First-principles data

Within HSE06, C18H8B2N4O4 (No. 2) is found to have a theoretical VBM–CBM gap of 1.08 eV.
InOCl (No. 59) (600 K) was studied in r²SCAN+rVV10, where its κ_L along a equals 5.1 W/(m·K), its b-axis lattice thermal conductivity equals 4.5 W/(m·K) and its c-axis lattice thermal conductivity equals 0.51 W/(m·K).
Within r2SCAN, V3Ru4Si (No. 166) is found to have a perceptual lightness L* of 83, a CIELAB a* of 0.00, a CIELAB b* of 1 and a C* of 1.
Within r²SCAN with HSE06 band edges, lithium-site titanium in ferroelectric LiTaO3 (No. 161) is found to have an E(2+/3+) - E_VBM of 3.91 eV, an E_CBM - E(2+/3+) of 1.47 eV, an E(+/2+) - E_VBM of 4.57 eV and an E_CBM - E(+/2+) of 0.81 eV.
Within r2SCAN, SrCaMgSi2O7 (No. 4) (300 K) is found to have a median MFP of heat-carrying phonons of 2.0 nm, a median phonon group velocity (heat-carrying modes) of 2.7 km/s and a median relaxation time τ of the heat carriers of 0.86 ps.
Within r²SCAN+rVV10, HfPSe (No. 129) is found to have a density of states at the Fermi level of 0.24 per eV per atom.
Within r2SCAN, tin-119 Mössbauer spectra of Ba6Sn2P (No. 14) is found to have a tin isomer shift referenced to SnO2 or CaSnO3 of 1.99 mm/s, a quadrupolar splitting for Sn of 0.38 mm/s, a V_zz at the Sn nucleus of 4.01 ×10²¹ V/m² and an EFG asymmetry (Sn) of 1.
Within r2SCAN, CaRh (No. 221) is found to have a V/N of 19.5 Å3/atom.
Heusler Ni2MnAl was studied in r2SCAN, where its orientation-averaged linear CTE (1000 K) equals 11.1 ppm/K and its orientation-averaged linear CTE (1300 K) equals 11.2 ppm/K.
Within r2SCAN, BaMg2Al2N4 (No. 8) (remark: signs depend on the cell's orientation) is found to have a frequency-doubling coefficient d12 of 7.50 pm/V, a frequency-doubling coefficient d11 of -4.89 pm/V, a frequency-doubling coefficient d33 of -4.59 pm/V, a frequency-doubling coefficient d13 of -2.86 pm/V, a frequency-doubling coefficient d31 of -2.60 pm/V and a frequency-doubling coefficient d32 of -0.38 pm/V.
Within r²SCAN+rVV10, Eu4OBr6 (P63mc) is found to have a theoretical lowest direct bandgap of 1.26 eV.
Ag4RuO5 (P-1) was studied in r2SCAN, where its V/N equals 14.6 Å3/atom.
Within r2SCAN, LaNb2Ru2 (No. 139) (remark: metallic, and in good metals electrons carry most of the heat) is found to have a K/G of 4.50, a P-wave velocity V_P of 4.65 km/s, a speed of sound (transverse waves) of 1.92 km/s, a Debye sound velocity v_D of 2.18 km/s, a T_D of 235 K and a minimum lattice contribution to the thermal conductivity of 0.62 W/(m·K).
Within HSE06, Na2SiTeO6 (R3) is found to have a theoretical VBM–CBM gap of 5.26 eV.
KCo2P2 (No. 139) was studied in PBEsol with the coupling to phonons, where its Sommerfeld coefficient equals 4.88 mJ/(mol K²).
TiCr2AlC2 (P63/mmc) was studied in TASK, where its DOS within ~0.4 eV of E_F equals 0.412 states/eV per atom, its spin polarization around the Fermi energy equals 34.31 % and its highest spin moment of any atom equals 2.157 μ_B.